monoclinic NiZnF4 in C2/c / r²SCAN+U / mean field temperature: 6.4 K / Curie Weiss temperature: 3.5 K
orthorhombic Hf3CO2 in Immm / HISS+SOC / theoretical band gap: 0.0 eV